Simulation summary

Formula & Space group & Theory & Result \\
\hline
orthorhombic nickel phosphate & Cmce & r²SCAN+U & EFG tensor eigenvalue V$_{zz}$ for P 2.21 ×10²¹ V/m²; P quadrupolar asymmetry parameter η$_{Q}$ 0.13 \\
orthorhombic NbFeCo & Imma & r²SCAN & EFG tensor eigenvalue V$_{zz}$ for Co -4.00 ×10²¹ V/m²; Co quadrupolar asymmetry parameter η$_{Q}$ 0.94; Co NQCC (absolute value) 40.7 MHz; highest pure quadrupole resonance frequency of cobalt 7.89 MHz \\
monoclinic Ag$_{2}$Zn$_{3}$Ga$_{3}$ & C2/m & r²SCAN & EFG tensor eigenvalue V$_{zz}$ for Ag -5.23 ×10²¹ V/m²; Ag quadrupolar asymmetry parameter η$_{Q}$ 0.93 \\
monoclinic HfZrTiNiPd$_{3}$As$_{4}$ & Pm & r²SCAN & EFG tensor eigenvalue V$_{zz}$ for Hf -7.23 ×10²¹ V/m²; Hf quadrupolar asymmetry parameter η$_{Q}$ 0.16; Hf NQCC (absolute value) 590 MHz; highest pure quadrupole resonance frequency of hafnium 126 MHz; EFG tensor eigenvalue V$_{zz}$ for Zr 4.69 ×10²¹ V/m²; Zr quadrupolar asymmetry parameter η$_{Q}$ 0.48 \\
orthorhombic Fe$_{3}$GaAl$_{2}$ & Pmmm & r²SCAN & EFG tensor eigenvalue V$_{zz}$ for Ga -4.28 ×10²¹ V/m²; Ga quadrupolar asymmetry parameter η$_{Q}$ 0.59; Ga NQCC (absolute value) 17.7 MHz; highest pure quadrupole resonance frequency of gallium 9.35 MHz; EFG tensor eigenvalue V$_{zz}$ for Al -1.17 ×10²¹ V/m²; Al quadrupolar asymmetry parameter η$_{Q}$ 0.36 \\
hexagonal Mo$_{2}$Se$_{3}$S & P-6m2 & r²SCAN+rVV10 & EFG tensor eigenvalue V$_{zz}$ for S -5.95 ×10²¹ V/m²; S quadrupolar asymmetry parameter η$_{Q}$ 0.00; S NQCC (absolute value) 9.98 MHz; highest pure quadrupole resonance frequency of sulfur 4.99 MHz \\
tetragonal SrLa$_{2}$YFe & P4/mmm & r²SCAN & EFG tensor eigenvalue V$_{zz}$ for Sr 1.61 ×10²¹ V/m²; Sr quadrupolar asymmetry parameter η$_{Q}$ 0.00; Sr NQCC (absolute value) 11.9 MHz; highest pure quadrupole resonance frequency of strontium 1.98 MHz; EFG tensor eigenvalue V$_{zz}$ for La -2.95 ×10²¹ V/m²; La quadrupolar asymmetry parameter η$_{Q}$ 0.91 \\
tetragonal Pt$_{5}$CuZn$_{4}$ & P4/mmm & r²SCAN & EFG tensor eigenvalue V$_{zz}$ for Cu -0.37 ×10²¹ V/m²; Cu quadrupolar asymmetry parameter η$_{Q}$ 0.00; Cu NQCC (absolute value) 1.96 MHz; highest pure quadrupole resonance frequency of copper 0.978 MHz \\
rhombohedral In$_{2}$Ta$_{2}$NbS$_{6}$ & R32 & r²SCAN & EFG tensor eigenvalue V$_{zz}$ for In -5.65 ×10²¹ V/m²; In quadrupolar asymmetry parameter η$_{Q}$ 0.00; In NQCC (absolute value) 105 MHz; highest pure quadrupole resonance frequency of indium 17.6 MHz; EFG tensor eigenvalue V$_{zz}$ for Ta -7.36 ×10²¹ V/m²; Ta quadrupolar asymmetry parameter η$_{Q}$ 0.00 \\
monoclinic ZrCu$_{4}$Al$_{2}$ & P2$_{1}$/m & r²SCAN & EFG tensor eigenvalue V$_{zz}$ for Zr 3.15 ×10²¹ V/m²; Zr quadrupolar asymmetry parameter η$_{Q}$ 0.27; Zr NQCC (absolute value) 13.4 MHz; highest pure quadrupole resonance frequency of zirconium 3.97 MHz \\
monoclinic YZnInTe$_{3}$ & P2$_{1}$/m & r²SCAN+rVV10 & EFG tensor eigenvalue V$_{zz}$ for Y 1.59 ×10²¹ V/m²; Y quadrupolar asymmetry parameter η$_{Q}$ 0.67; EFG tensor eigenvalue V$_{zz}$ for Zn -0.72 ×10²¹ V/m²; Zn quadrupolar asymmetry parameter η$_{Q}$ 0.97; Zn NQCC (absolute value) 2.13 MHz; highest pure quadrupole resonance frequency of zinc 0.567 MHz \\
orthorhombic V$_{12}$RuSi$_{3}$ & Pmmm & r²SCAN & EFG tensor eigenvalue V$_{zz}$ for Ru 2.20 ×10²¹ V/m²; Ru quadrupolar asymmetry parameter η$_{Q}$ 0.34; Ru NQCC (absolute value) 24.5 MHz; highest pure quadrupole resonance frequency of ruthenium 7.19 MHz \\
orthorhombic Zr$_{5}$Ru$_{6}$Sn & Immm & r²SCAN & EFG tensor eigenvalue V$_{zz}$ for Sn 2.12 ×10²¹ V/m²; Sn quadrupolar asymmetry parameter η$_{Q}$ 0.27 \\
rhombohedral KTlAl$_{2}$Cl$_{8}$ & R-3 & r²SCAN+rVV10 & EFG tensor eigenvalue V$_{zz}$ for Al -0.27 ×10²¹ V/m²; Al quadrupolar asymmetry parameter η$_{Q}$ 0.00; Al NQCC (absolute value) 0.972 MHz; highest pure quadrupole resonance frequency of aluminum 0.292 MHz \\
tetragonal CsInPo$_{2}$ & I4/mcm & r²SCAN+rVV10 & EFG tensor eigenvalue V$_{zz}$ for Cs 7.81 ×10²¹ V/m²; Cs quadrupolar asymmetry parameter η$_{Q}$ 0.00; Cs NQCC (absolute value) 0.648 MHz; highest pure quadrupole resonance frequency of cesium 0.139 MHz; EFG tensor eigenvalue V$_{zz}$ for In -2.22 ×10²¹ V/m²; In quadrupolar asymmetry parameter η$_{Q}$ 0.00 \\
gamma2-AuZn$_{3}$ & - & r²SCAN & EFG tensor eigenvalue V$_{zz}$ for Zn -3.68 ×10²¹ V/m²; Zn quadrupolar asymmetry parameter η$_{Q}$ 0.64; Zn NQCC (absolute value) 10.9 MHz; highest pure quadrupole resonance frequency of zinc 3.05 MHz \\
CdAsBr & P21/m & r²SCAN+rVV10 & EFG tensor eigenvalue V$_{zz}$ for Br -19.9 ×10²¹ V/m²; Br quadrupolar asymmetry parameter η$_{Q}$ 0.28; Br NQCC (absolute value) 148 MHz; highest pure quadrupole resonance frequency of bromine 75.0 MHz \\
Sc3Zr2In3 & Immm & r²SCAN & EFG tensor eigenvalue V$_{zz}$ for Zr 0.94 ×10²¹ V/m²; Zr quadrupolar asymmetry parameter η$_{Q}$ 0.58; Zr NQCC (absolute value) 3.98 MHz; highest pure quadrupole resonance frequency of zirconium 1.13 MHz \\
tetragonal NiScTeO$_{6}$ & P4$_{2}$nm & r²SCAN+U & EFG tensor eigenvalue V$_{zz}$ for Ni -8.90 ×10²¹ V/m²; Ni quadrupolar asymmetry parameter η$_{Q}$ 0.84; Ni NQCC (absolute value) 34.9 MHz; highest pure quadrupole resonance frequency of nickel 19.4 MHz; EFG tensor eigenvalue V$_{zz}$ for Sc -2.97 ×10²¹ V/m²; Sc quadrupolar asymmetry parameter η$_{Q}$ 0.19 \\
Rb3WF6 & P4/mnc & r²SCAN+U & EFG tensor eigenvalue V$_{zz}$ for W 2.24 ×10²¹ V/m²; W quadrupolar asymmetry parameter η$_{Q}$ 0.00 \\
monoclinic KCuCoCl$_{5}$ & C2/c & r²SCAN+U+rVV10 & EFG tensor eigenvalue V$_{zz}$ for K 1.11 ×10²¹ V/m²; K quadrupolar asymmetry parameter η$_{Q}$ 0.35; K NQCC (absolute value) 1.62 MHz; highest pure quadrupole resonance frequency of potassium 0.827 MHz; EFG tensor eigenvalue V$_{zz}$ for Cu -14.0 ×10²¹ V/m²; Cu quadrupolar asymmetry parameter η$_{Q}$ 0.02 \\
orthorhombic Rb$_{2}$Au$_{2}$ZrTe$_{4}$ & C222 & r²SCAN+rVV10 & EFG tensor eigenvalue V$_{zz}$ for Rb -1.27 ×10²¹ V/m²; Rb quadrupolar asymmetry parameter η$_{Q}$ 0.24; Rb NQCC (absolute value) 4.09 MHz; highest pure quadrupole resonance frequency of rubidium 2.06 MHz; EFG tensor eigenvalue V$_{zz}$ for Zr 1.35 ×10²¹ V/m²; Zr quadrupolar asymmetry parameter η$_{Q}$ 0.00 \\
monoclinic Li$_{4}$TiOsO$_{6}$ & C2 & r²SCAN & EFG tensor eigenvalue V$_{zz}$ for Ti 2.07 ×10²¹ V/m²; Ti quadrupolar asymmetry parameter η$_{Q}$ 0.11; Ti NQCC (absolute value) 12.4 MHz; highest pure quadrupole resonance frequency of titanium 2.64 MHz \\
monoclinic Rb$_{3}$Mg$_{2}$PaSe$_{6}$ & C2/m & r²SCAN+rVV10 & EFG tensor eigenvalue V$_{zz}$ for Mg 0.106 ×10²¹ V/m²; Mg quadrupolar asymmetry parameter η$_{Q}$ 0.49; Mg NQCC (absolute value) 0.508 MHz; highest pure quadrupole resonance frequency of magnesium 0.146 MHz; EFG tensor eigenvalue V$_{zz}$ for Pa 9.70 ×10²¹ V/m²; Pa quadrupolar asymmetry parameter η$_{Q}$ 0.04 \\
cubic Ca$_{6}$ZrSe$_{8}$ & Fm-3m & r²SCAN+rVV10 & EFG tensor eigenvalue V$_{zz}$ for Ca 0.47 ×10²¹ V/m²; Ca quadrupolar asymmetry parameter η$_{Q}$ 0.12; Ca NQCC (absolute value) 0.466 MHz; highest pure quadrupole resonance frequency of calcium 0.100 MHz; EFG tensor eigenvalue V$_{zz}$ for Zr 0.00 ×10²¹ V/m² \\
monoclinic Sc$_{6}$GeAs$_{5}$ & C2/m & r²SCAN & EFG tensor eigenvalue V$_{zz}$ for Ge 1.16 ×10²¹ V/m²; Ge quadrupolar asymmetry parameter η$_{Q}$ 0.17; Ge NQCC (absolute value) 5.50 MHz; highest pure quadrupole resonance frequency of germanium 0.915 MHz \\
tetragonal Ti$_{2}$AlSi$_{2}$ & P4/mbm & r²SCAN & EFG tensor eigenvalue V$_{zz}$ for Ti 2.88 ×10²¹ V/m²; Ti quadrupolar asymmetry parameter η$_{Q}$ 0.09; Ti NQCC (absolute value) 17.2 MHz; highest pure quadrupole resonance frequency of titanium 3.69 MHz; EFG tensor eigenvalue V$_{zz}$ for Al -0.01 ×10²¹ V/m²; EFG tensor eigenvalue V$_{zz}$ for Si -2.51 ×10²¹ V/m² \\
tetragonal TaCuGa & I4/mmm & r²SCAN & EFG tensor eigenvalue V$_{zz}$ for Ta -2.49 ×10²¹ V/m²; Ta quadrupolar asymmetry parameter η$_{Q}$ 0.00; Ta NQCC (absolute value) 191 MHz; highest pure quadrupole resonance frequency of tantalum 40.9 MHz; EFG tensor eigenvalue V$_{zz}$ for Cu 1.49 ×10²¹ V/m²; Cu quadrupolar asymmetry parameter η$_{Q}$ 0.70 \\
Sc6C2O2N & C2/m & r²SCAN & EFG tensor eigenvalue V$_{zz}$ for N 1.15 ×10²¹ V/m²; N quadrupolar asymmetry parameter η$_{Q}$ 0.84; N NQCC (absolute value) 0.566 MHz; highest pure quadrupole resonance frequency of nitrogen 0.544 MHz \\
orthorhombic SrLuCuTeSe$_{2}$ & Cmcm & r²SCAN+rVV10 & EFG tensor eigenvalue V$_{zz}$ for Sr -2.80 ×10²¹ V/m²; Sr quadrupolar asymmetry parameter η$_{Q}$ 0.57; Sr NQCC (absolute value) 20.6 MHz; highest pure quadrupole resonance frequency of strontium 3.35 MHz; EFG tensor eigenvalue V$_{zz}$ for Lu 4.52 ×10²¹ V/m²; Lu quadrupolar asymmetry parameter η$_{Q}$ 0.53 \\
monoclinic Hf$_{2}$PdGe$_{2}$ & C2/m & r²SCAN & EFG tensor eigenvalue V$_{zz}$ for Pd -2.95 ×10²¹ V/m²; Pd quadrupolar asymmetry parameter η$_{Q}$ 0.66; Pd NQCC (absolute value) 47.1 MHz; highest pure quadrupole resonance frequency of palladium 13.2 MHz \\
TiNiGa & P63/mmc & r²SCAN & EFG tensor eigenvalue V$_{zz}$ for Ti -4.01 ×10²¹ V/m²; Ti quadrupolar asymmetry parameter η$_{Q}$ 0.00; Ti NQCC (absolute value) 23.9 MHz; highest pure quadrupole resonance frequency of titanium 5.13 MHz; EFG tensor eigenvalue V$_{zz}$ for Ni 3.69 ×10²¹ V/m²; Ni quadrupolar asymmetry parameter η$_{Q}$ 0.00 \\